Computed values

HSE06 hybrid DFT predicts that MgMnV(PO4)2F2 [P-1] has a largest absolute integrated magnetization in any Mn atomic sphere of 4.19 Bohr magnetons and a largest absolute integrated magnetization in any V atomic sphere of 0.82 Bohr magnetons. r2SCAN+U predicts that EuUO3 [Pnma] has an average QTAIM charge of Eu of 1.61 e, an average QTAIM charge of U of 2.49 e and an average QTAIM charge of O of -1.37 e. r2SCAN meta-GGA gives Ca2MgRhO6 [C2/m] an incompressibility of 143 GPa. r2SCAN+rVV10 gives the Sn(100)/Sr-terminated SrZrO3(010) interface (remark: this method failed a lab check: a work of adhesion's change between two substrates) a work of separation W_sep of 0.64 J/m2, an adhesion work (no more than twice the surface energy of the metal) of 0.64 J/m2 and a Young contact angle θY of 85 °. DFT-LDA predicts that HfZr3Co4 [Pmmm] has a calculated band gap of 0.00 eV. r2SCAN meta-GGA predicts that Cu3Zn2Al [Cmmm] has a wavelength of the dip in R(λ) of 660 nm and a reflectance at the dip minimum of 41 %. revPBE gives pseudo-hollandite TlCr5Se8 a calculated Eg^dir of 0.72 eV. r2SCAN meta-GGA gives Hf3Fe2Pd2As4 [Pm] a Hf-5d N(EF) per eV per Hf atom of 0.23, a Fe-3d N(EF) per eV per Fe atom of 0.27, a Pd-4d N(EF) per eV per Pd atom of 0.077, an As-4s N(EF) per eV per As atom of 0.005 and an As-4p N(EF) per eV per As atom of 0.062. G0W0 with spin-orbit coupling predicts that Na2CdO2 [I4/mmm] has a calculated band gap of 3.30 eV. r2SCAN+rVV10 gives SnSi3 [Imm2] (-0.8% uniaxial strain along [001]) a volume of 23.1 Å3/atom. r2SCAN+rVV10 gives bilayer HgCdAsBr (remark: this method failed a lab check: normal stiffness) a normal traction–separation stiffness of 33.2 GPa/nm. r2SCAN+rVV10 predicts that Cd2SbCl [I-42d] has an energy above the hull (EAH) of 103 meV per atom, a cohesive energy of 2.17 eV atom⁻¹, a crystal density of 4.96 g cm⁻³ and a formation energy with SOC of -0.472 eV atom⁻¹. r2SCAN meta-GGA gives ZrCuAl2 [R-3m] an absorption cross section per unit volume of a small sphere in water from 400 to 700 nm of 12 μm²/μm³ and an absorption cross section per unit volume of a small sphere in water from 700 to 1350 nm of 4.2 μm²/μm³. HSE06 + spin-orbit coupling predicts that p-type conduction in Rb2LiVO4 [Cmc2_1] (remark: The holes are so heavy that they may hop rather than move in bands, which the calculation assumes) has a (S²σ/τ)_max at T = 300 K of 12 ×10¹⁰ W/(m K² s), a (S²σ/τ)_max at T = 600 K of 15 ×10¹⁰ W/(m K² s) and a (S²σ/τ)_max at T = 900 K of 14 ×10¹⁰ W/(m K² s). r2SCAN meta-GGA gives MgGeB2O6 [C2/c] (at a temperature of 300 K) a lattice thermal conductivity (kL) of 14 W/(m K), a κ_lat without phonon-isotope scattering of 14 W/(m K), a phonon thermal conductivity κph in grains of size 100 nm of 7.6 W/(m K), a lattice thermal diffusivity of 5.1 mm²/s, a volumetric heat capacity at constant volume of 2.77 MJ/(m³ K) and an anharmonic phonon linewidth as a percentage of phonon frequency (weighted by heat capacity) of 1.4. r2SCAN with HSE06 band edges predicts that a vacant Al site in monoclinic AlNbO4 (remark: further charges may be stable) has a PL band width W(300 K) for electron capture by the -2 state of 0.69 eV. DFT-LDA gives SrCoSi6 [P4/mmm] (at the lattice parameters of SrCoAl6) (remark: doubtful: a control may not isolate what it is meant to, or may not be quite as described) a density of electronic states g(E) within roughly 0.2 eV on either side of the Fermi level of 0.344 states/eV per atom. r2SCAN meta-GGA gives RbLi2Ga2(BO3)3 [P2/c] a low-frequency dielectric constant of 6.6. r2SCAN+U+rVV10 gives TlSrMnI5 [C2/c] an occupied I 5p band centre relative to the VBM of -1.14 eV. r2SCAN+rVV10 gives ScHf(CN2)2N [P3c1] a calculated band gap of 2.68 eV. PET-OMAD-S (machine-learned potential) gives the (010) facet of Hg3SeTe2 [Imm2] (film thickness 6.8 Å) a surface energy γ of 0.17 J/m2. r2SCAN+rVV10 predicts that a neutral Se vacancy in WMo3Se8 [P-6m2] (site 2h at 1/3 2/3 0.44, Se-rich) has a formation energy before geometry optimization of 3.26 eV and a variation of the total magnetic moment of 0.0 Bohr magnetons. r2SCAN+rVV10 gives CrAt2 [C2/m] a magnetic moment of 0.00 μB/atom. r2SCAN meta-GGA predicts that KLiSO4 [P31c] has a S–O nearest-neighbor distance of 1.48 angstrom, a Li–O nearest-neighbor distance of 1.90 angstrom and a K–O nearest-neighbor distance of 2.84 angstrom. r2SCAN meta-GGA predicts that La2Ni2Pt5In [P4/mbm] has an absorption cross section per unit volume of a small sphere in water from 400 to 700 nm of 14 μm²/μm³ and an absorption cross section per unit volume of a small sphere in water from 700 to 1350 nm of 4.4 μm²/μm³. HSE06 hybrid DFT predicts that F on O's site next to N on O's site in monoclinic ZrO2 [P21/c] (remark: F_O–N_O(+5) may not be converged) has a complex binding energy for F_O^{•} + N_O^{••••} → (F_O–N_O)^{•••••} (> 0 is attractive) of -0.54 eV. r2SCAN meta-GGA predicts that SmRhBi [Pnma] has a reflectance at 450 nm of 43 %, a reflectance at 550 nm of 43 %, a reflectance at 633 nm of 43 % and a reflectance at 650 nm of 43 %. HSE12s gives Ti4InSnC2 [P-6m2] a density of electronic states g(E) within roughly 0.2 eV on either side of the Fermi level of 0.303 states/eV per atom. r2SCAN meta-GGA gives Ti2Mo3 [R-3m] a crystal density of 8.09 g cm⁻³, a formation energy ΔEcp relative to the most competing phases of -4 meV per atom, a cohesive energy of 5.38 eV atom⁻¹ and a N(EF) of 0.93 per eV per atom. r2SCAN meta-GGA predicts that Ti2Pd2InSb [I-42d] has a band-gap shift per unit pressure of 5.3 meV/GPa, a calculated hydrostatic deformation potential of the gap (dE_g/dlnV) of -0.68 eV, a calculated dE_g^dir/d ln V of -0.68 eV and a bulk modulus of elasticity of 128 GPa. PET-OMat-S (machine-learned potential) gives Mg2Hf2SbAs [Cmcm] (ε_biax = +0.5% in the (001) plane) a volume of 22.0 Å3/atom. r2SCAN meta-GGA gives Ba2NbN3 [C2/c] (at 300 K) a κL along a in a single 100 nm grain of 1.8 W/(m K), a lattice thermal conductivity along the b axis within a single 100 nm grain of 1.2 W/(m K) and a c-axis κph within one 100 nm crystallite of 1.4 W/(m K).